Calculated properties

1. α-quartz-type GaAsO$_4$ (space group P3$_1$21), Si dopant on an As site: HSE06 (remark: further charges may be stable) transition level above valence band (0/-1) 1.76 eV, transition level below conduction band (0/-1) 3.64 eV
2. orthorhombic CsHoCdTe$_3$ (space group Cmcm), Mn dopant on a Ho site: HSE06 (remark: 4f levels left out) transition level above valence band (0/-1) 0.41 eV, transition level below conduction band (0/-1) 1.78 eV
3. Ga5As3Se3 (space group Pmm2), Gd on Ga's site, site 2g at 0 0.34 0.01: r²SCAN+rVV10 with HSE06 band edges (remark: 4f levels left out) transition level above valence band (+1/0) 0.09 eV, transition level below conduction band (+1/0) 1.38 eV
4. rhombohedral InGeSe (space group R$\bar{3}$m), As dopant on a Se site: r²SCAN+rVV10 with HSE06 band edges transition level above valence band (0/-1) 0.02 eV, transition level below conduction band (0/-1) 0.72 eV